1. Na2AcSbTe4 (#10), Br-on-Te substitution (next to 1 Ac, 3 Na and 2 Sb), 1 out of 16: DFT-r2SCAN cell parameter a 7.924 Å, cell parameter along the b axis 4.715 Å, unit cell dimension c 7.939 Å, average distance from the impurity site to the 6 nearest atoms 3.357 Å, lattice volume change on a per-atom basis 0.920 %
2. barium aluminum germanide (BaAlGe) (#187), (0001)-oriented surface: DFT-r2SCAN surface formation energy 0.8 J m-2
3. rubidium palladium selenide (Rb2Pd3Se4) (#70), F-on-Se substitution: r²SCAN+rVV10 with HSE06 band edges unpaired electron number in the q = +1 state 0.00, unpaired electron number in the q = 0 state 1, unpaired electron number in the q = -1 state 0.00
4. lutetium ruthenium oxide (Lu6RuO12) (#148), neutral F in an interstitial position, 38-site supercell, all Δμ = 0 relative to the elemental phases: DFT-r2SCAN (remark: doubtful: a reported test of magnetic order or of stability may not show what is said of it) energy of formation -1.7 eV
5. L12 TaCo3 (Pm-3m), Pd substituting for Ta, 1 in 8: PBEsol+DMFT largest long-lived d-shell local moment in the paramagnetic state 0.333 μB, maximum short-time (τ = 0) d-shell moment 1.474 μB
6. copper mercury phosphide (Cu2Hg3P10) (#160): DFT-r2SCAN ΔHf -0.1 eV atom⁻¹
7. Cd3STe2 (#44), (001)-plane biaxial strain: -1%: DFT-PBEsol lowest optical phonon frequency at Γ (imaginary shown as negative) 26.78 cm-1
8. V-Pd compound VPd2 (#71): DFT-r2SCAN real part of the dielectric function at 633 nm 4.5, imaginary part of the dielectric constant at a wavelength of 633 nm 33
9. amorphous Ge13Te87 (at.%): r²SCAN+rVV10 (remark: a learned potential made the glass) mass per unit volume 5.572 g/cm^3, elastic modulus 19.817 GPa, mean coordination number 2.433, bond length averaged over all bonds 2.757 Å, formation energy 0.096 eV atom⁻¹
10. Ba-Zn-In compound BaZn2In9 (#191): DFT-r2SCAN first-neighbor distance r(Zn–In) 2.66 Å, first-neighbor distance r(Ba–In) 3.90 Å
11. yttrium manganese iron germanide (YMnFeGe2) (#119): DFT-r2SCAN C11 162 GPa, C12 59.0 GPa, C13 60.7 GPa, C33 185 GPa, C44 73.2 GPa, C66 71.3 GPa
12. cesium calcium manganese bromide (CsCaMnBr5) (#15): r²SCAN+U+rVV10 largest spin magnetic moment in an atom-centered sphere 4.44 μB
13. SnGeC (Cmmm): DFT-r2SCAN crystal density 4.93 g/cm^3, formation energy with respect to competing phases 66 meV/atom, atomisation energy per atom 4.85 eV atom⁻¹, total DOS at the Fermi energy 0.01 per eV per atom
14. magnesium gallium tin arsenide (MgGa2SnAs4) (#121): r²SCAN with spin–orbit coupling (remark: The undoped crystal's own electrons and holes change the coefficient by 10 μV/K or more up to 10¹⁸ per cm³ at 900 K, and the second set's often at heavier doping and lower temperature too. Those values hang on the gap, and on giving electrons and holes the same relaxation time. r2SCAN usually makes a gap too narrow. HSE06 gives these bands a gap of 1.10 eV) Seebeck coefficient S of the undoped material at 600 K -462 uV/K, Seebeck coefficient S of the undoped material at 900 K -303 uV/K
15. NaCa3Mg3FeSi8O24 (P2): r²SCAN+U E_above_hull 0.0 meV/atom, crystal density 3.34 g/cm^3
16. Al2TeSe4 (#87), bands: hse06, direction: fastest, kelvin: 300, field: 100, length: 50, deformation: 0.5: ensemble Monte Carlo (on r²SCAN's valleys corrected by HSE06, with an input set by hand) (remark: with an input chosen by hand, with couplings borrowed from higher states) peak electron drift velocity 0.62 10⁷ cm/s, applied field needed to bring electrons to 90% of their highest drift velocity 250 kV/cm, electron drift velocity vd at E = 100 kV/cm 0.29 10⁷ cm/s, average electron energy at 100 kV/cm 0.049 eV, transient electron drift velocity averaged over the initial 50 nm at 100 kV/cm 0.28 10⁷ cm/s, Monte Carlo electron mobility along the field 33 cm2/V·s